First-principles data

rhombohedral In2 O6 Sn1 Zn1 in R3, #146, at 600 K | r2SCAN | third-order anharmonic force in classically sampled thermal configurations as a percent of the harmonic force: 22 | 4ph percentage of the scattering rate of heat-carrying modes: 15 | percentage of κ_lat carried by phonon coherences: 15
hexagonal Ni1 Rh3 Ru4 in P-6m2, #187, (11-20) surface, 6.7 Å film | PBEsol | density of states within about 0.2 eV of the Fermi energy: 1.490 states/eV per atom | DOS spin polarization near EF: -9.30 % | maximum local spin moment: 0.581 Bohr magnetons
orthorhombic Br9 C2 La5 in Pnma, #62 | r2SCAN+rVV10 | effective electron mass in the a direction: 4.0 m_e | electron effective mass along c: 7.5 m_e | me* along b: 17 m_e
2H-silicon carbide in P63mc, #186, n-type conduction | HSE06 with spin–orbit coupling | peak thermoelectric power factor per relaxation time at 300 K: 5.1 ×10¹⁰ W/(m K² s) | peak thermoelectric power factor per relaxation time at 600 K: 14 ×10¹⁰ W/(m K² s) | peak thermoelectric power factor per relaxation time at 900 K: 40 ×10¹⁰ W/(m K² s)
La2CoGaO6 in R-3 | r2SCAN+U | O c-axis RMS displacement at 298 K: 0.092 Å | rms vibrational amplitude of oxygen in a direction perpendicular to c at 298 K: 0.083 Å
rhombohedral La2 O6 Sn1 Sr1 in R-3, #148 | r2SCAN | shear modulus: 49.2 GPa | Young's modulus of elasticity: 127 GPa | Poisson's ratio: 0.29 | mass per unit volume: 6.16 g/cm3 | K: 95.5 GPa | universal anisotropy index (5G_V/GR + KV/KR − 6): 1.0
orthorhombic Pd2 Zn1 in Pnma, #62 | r2SCAN | average phonon frequency of the Pd atoms: 136 1/cm | average phonon frequency of the Zn atoms: 161 1/cm
monoclinic Pu2 Rb3 Se6 Tl1 in C2/m, #12 | r2SCAN+rVV10 | calculated band gap Eg: 0.16 eV
tetragonal In1 Ti5 Zn2 in I4/mmm, #139 | r2SCAN | Ti 3d orbital occupancy per atom: 3.0 | mean energy of the filled titanium 3d states measured from the Fermi level: -1.28 eV | Zn 3d orbital occupancy per atom: 9.9 | mean energy of the filled zinc 3d states measured from the Fermi level: -7.25 eV | In 5s orbital occupancy per atom: 1.2 | mean energy of the filled indium 5s states measured from the Fermi level: -6.38 eV
orthorhombic K2 Te2 Tl1 in Ibam, #72 | r2SCAN+rVV10 | plasma energy ħω_p: 1.20 eV | root-mean-square Fermi velocity: 2.51 ×10⁵ m/s | λ × ρ0: 95.1 ×10⁻¹⁶ Ω m² | minimum plasma energy ħω_p: 0.63 eV | plasma frequency along the direction where it is highest: 1.87 eV | resistivity × MFP along the best axis: 42.7 ×10⁻¹⁶ Ω m²
tetragonal Ni1 Pt2 Sc1 in P4/mmm, #123 | HSE06 | minimum optical phonon frequency ω_min at the Γ point (imaginary modes negative): 118.1 1/cm
monoclinic Fe4 Hf2 Sc1 Si4 in C2/m, #12 | r2SCAN | largest on-site spin moment (sphere-integrated): 2.46 Bohr magnetons | energy of the lowest competing magnetic order relative to the lowest altermagnetic order: -155 meV per magnetic atom